Calculated properties

crystal	symmetry	theory	remark	magnetization M [Bohr magnetons per atom]
In3AlGeSiAs4	Cm	r²SCAN+rVV10	-	0.0
BaFe₂O₄	Cmc2₁	r²SCAN+U	-	0.0
Co₂InY₂	Immm	DFT (r2SCAN)	the magnetic order is undecided	0.4
AuSc₂	Pnma	DFT (PBEsol)	-	0.0